Computed values

r2SCAN predicts that USnN [No. 129] has a Drude plasma energy ħΩ_p of 3.87 eV, a r.m.s. Fermi speed of 4.99 ×10⁵ m/s, a ρ·λ of 20.4 ×10⁻¹⁶ Ω m², a minimum plasma energy ħω_p of 1.38 eV, a maximum plasma frequency of 4.63 eV and a ρ0λ along the best axis of 14.9 ×10⁻¹⁶ Ω m².
r2SCAN predicts that BiPdPtO6 [No. 163] has a Drude plasma energy ħΩ_p of 2.39 eV, a r.m.s. Fermi speed of 3.50 ×10⁵ m/s, a ρ·λ of 32.6 ×10⁻¹⁶ Ω m², a minimum plasma energy ħω_p of 1.89 eV, a maximum plasma frequency of 3.15 eV and a ρ0λ along the best axis of 19.9 ×10⁻¹⁶ Ω m².
r2SCAN+rVV10 gives YBi [No. 194] a Drude plasma energy ħΩ_p of 1.83 eV, a r.m.s. Fermi speed of 5.51 ×10⁵ m/s, a ρ·λ of 86.6 ×10⁻¹⁶ Ω m², a minimum plasma energy ħω_p of 1.52 eV, a maximum plasma frequency of 1.97 eV and a ρ0λ along the best axis of 76.1 ×10⁻¹⁶ Ω m².
r2SCAN gives ScSi [Pnma] a Drude plasma energy ħΩ_p of 3.71 eV, a r.m.s. Fermi speed of 4.60 ×10⁵ m/s, a ρ·λ of 16.8 ×10⁻¹⁶ Ω m², a minimum plasma energy ħω_p of 2.31 eV, a maximum plasma frequency of 5.33 eV and a ρ0λ along the best axis of 8.29 ×10⁻¹⁶ Ω m².
r2SCAN predicts that Pt4GeSi3 [No. 6] has a Drude plasma energy ħΩ_p of 4.56 eV, a r.m.s. Fermi speed of 7.36 ×10⁵ m/s, a ρ·λ of 18.3 ×10⁻¹⁶ Ω m², a minimum plasma energy ħω_p of 4.15 eV, a maximum plasma frequency of 4.79 eV and a ρ0λ along the best axis of 16.3 ×10⁻¹⁶ Ω m².
r2SCAN gives SrCuMnS3 [No. 11] a Drude plasma energy ħΩ_p of 1.53 eV, a r.m.s. Fermi speed of 2.06 ×10⁵ m/s, a ρ·λ of 46.8 ×10⁻¹⁶ Ω m², a minimum plasma energy ħω_p of 1.35 eV, a maximum plasma frequency of 1.72 eV and a ρ0λ along the best axis of 36.7 ×10⁻¹⁶ Ω m².
r2SCAN predicts that NdRuGe [No. 129] has a Drude plasma energy ħΩ_p of 3.16 eV, a r.m.s. Fermi speed of 3.11 ×10⁵ m/s, a ρ·λ of 16.4 ×10⁻¹⁶ Ω m², a minimum plasma energy ħω_p of 3.06 eV, a maximum plasma frequency of 3.35 eV and a ρ0λ along the best axis of 15.9 ×10⁻¹⁶ Ω m².
r2SCAN predicts that Zr2Rh3In [No. 164] has a Drude plasma energy ħΩ_p of 3.25 eV, a r.m.s. Fermi speed of 2.86 ×10⁵ m/s, a ρ·λ of 14.5 ×10⁻¹⁶ Ω m², a minimum plasma energy ħω_p of 3.18 eV, a maximum plasma frequency of 3.39 eV and a ρ0λ along the best axis of 12.9 ×10⁻¹⁶ Ω m².
r2SCAN gives NbRh2 [No. 62] a Drude plasma energy ħΩ_p of 3.55 eV, a r.m.s. Fermi speed of 3.24 ×10⁵ m/s, a ρ·λ of 13.9 ×10⁻¹⁶ Ω m², a minimum plasma energy ħω_p of 2.28 eV, a maximum plasma frequency of 4.24 eV and a ρ0λ along the best axis of 10.4 ×10⁻¹⁶ Ω m².
r2SCAN predicts that Ca4CuZn3 [No. 25] has a Drude plasma energy ħΩ_p of 4.62 eV, a r.m.s. Fermi speed of 5.62 ×10⁵ m/s, a ρ·λ of 13.9 ×10⁻¹⁶ Ω m², a minimum plasma energy ħω_p of 3.40 eV, a maximum plasma frequency of 5.63 eV and a ρ0λ along the best axis of 9.71 ×10⁻¹⁶ Ω m².
r2SCAN gives Eu3Ge5 [No. 63] a Drude plasma energy ħΩ_p of 1.85 eV, a r.m.s. Fermi speed of 2.37 ×10⁵ m/s, a ρ·λ of 37.7 ×10⁻¹⁶ Ω m², a minimum plasma energy ħω_p of 1.63 eV, a maximum plasma frequency of 2.04 eV and a ρ0λ along the best axis of 31.9 ×10⁻¹⁶ Ω m².
r2SCAN predicts that YScPdGa [Amm2] has a Drude plasma energy ħΩ_p of 3.19 eV, a r.m.s. Fermi speed of 3.79 ×10⁵ m/s, a ρ·λ of 19.9 ×10⁻¹⁶ Ω m², a minimum plasma energy ħω_p of 1.92 eV, a maximum plasma frequency of 4.44 eV and a ρ0λ along the best axis of 11.6 ×10⁻¹⁶ Ω m².
r2SCAN gives Sc3Zn2Al [No. 65] a Drude plasma energy ħΩ_p of 3.54 eV, a r.m.s. Fermi speed of 3.28 ×10⁵ m/s, a ρ·λ of 15.5 ×10⁻¹⁶ Ω m², a minimum plasma energy ħω_p of 3.27 eV, a maximum plasma frequency of 3.89 eV and a ρ0λ along the best axis of 13.3 ×10⁻¹⁶ Ω m².
r2SCAN predicts that CeCoSb2 [No. 129] has a Drude plasma energy ħΩ_p of 3.50 eV, a r.m.s. Fermi speed of 3.00 ×10⁵ m/s, a ρ·λ of 18.7 ×10⁻¹⁶ Ω m², a minimum plasma energy ħω_p of 1.46 eV, a maximum plasma frequency of 4.16 eV and a ρ0λ along the best axis of 13.6 ×10⁻¹⁶ Ω m².
r2SCAN predicts that Pd2HfIn [No. 225] has a Drude plasma energy ħΩ_p of 4.66 eV, a r.m.s. Fermi speed of 5.15 ×10⁵ m/s and a ρ·λ of 12.2 ×10⁻¹⁶ Ω m².
r2SCAN predicts that La6Ru2Sn [No. 12] has a Drude plasma energy ħΩ_p of 2.66 eV, a r.m.s. Fermi speed of 3.20 ×10⁵ m/s, a ρ·λ of 23.7 ×10⁻¹⁶ Ω m², a minimum plasma energy ħω_p of 2.32 eV, a maximum plasma frequency of 2.96 eV and a ρ0λ along the best axis of 19.8 ×10⁻¹⁶ Ω m².